Crystal & Space group & Case & Theory & Result & measured \\
\hline
TiAu2Zn & P4/mmm & - & SevenNet-l3i5 (machine-learned potential) & lowest optical phonon at the zone centre (negative if imaginary) 50.76 cm⁻¹ & - \\
InAl$_2$NAs$_2$ & Imm2, orthorhombic & -2.25% biaxial strain in the (100) plane & r2SCAN & lowest optical phonon at the zone centre (negative if imaginary) 104.7 cm⁻¹ & - \\
In$_2$Al$_2$PAs$_3$ & P$\bar{4}$m2, tetragonal & +2% biaxial strain in the (110) plane, other dimensions held & HSE06 & lowest optical phonon at the zone centre (negative if imaginary) 61.92 cm⁻¹ & - \\
K$_4$ZnSb$_2$ & R$\bar{3}$m, rhombohedral & -2% biaxial strain in the (10-10) plane & PET-OMAD-S+D3(BJ) (machine-learned potential) & lowest optical phonon at the zone centre (negative if imaginary) 14.53 cm⁻¹ & - \\
NaLiSn2I6 & R3 & - & PBEsol & lowest optical phonon at the zone centre (negative if imaginary) 32.56 cm⁻¹; mean electronic relative permittivity 6.442; long-wavelength refractive index (mean over directions) 2.538 & - \\
Hf$_2$RhCu$_3$ & P4mm, tetragonal & - & MACE-MPA-0 (machine-learned potential) & lowest optical phonon at the zone centre (negative if imaginary) 64.44 cm⁻¹ & - \\
SrCuO2 & Cmcm & +1.2% shear strain between [010] and [001] & r2SCAN & lowest optical phonon at the zone centre (negative if imaginary) 83.62 cm⁻¹ & - \\
CaLaAgCu & F-43m & - & PET-OMat-S (machine-learned potential) & lowest optical phonon at the zone centre (negative if imaginary) 59.79 cm⁻¹ & - \\
Al2Se2ClBr & Cm & on the lattice of Al2Te2ClBr & BLYP+D3 & lowest optical phonon at the zone centre (negative if imaginary) 39.61 cm⁻¹ & - \\
In2O3 & Pbcn & -1.5% uniaxial strain along [010] & r2SCAN+D4 & lowest optical phonon at the zone centre (negative if imaginary) 94.82 cm⁻¹; mean electronic relative permittivity 4.625; long-wavelength refractive index (mean over directions) 2.151 & unstrained In2O3 (Ia-3): electronic permittivity 4.5; unstrained In2O3 (cubic, Ia-3): refractive index 2.093 (at 589 nm) \\
Sr$_4$As$_2$HBr & R$\bar{3}$m, rhombohedral & - & optB88-vdW & lowest optical phonon at the zone centre (negative if imaginary) 37.01 cm⁻¹ & - \\
TiGe & P6$_3$/mmc, hexagonal & - & HISS & lowest optical phonon at the zone centre (negative if imaginary) 168.1 cm⁻¹ & - \\